DFT results

Within r2SCAN, rhombohedral AlIn4PSb4 (R3m, No. 160) is found to have a volume of the conventional unit cell (hexagonal axes, 30 atoms) of 962.6 Å³ and a volume per atom of 32.09 Å³.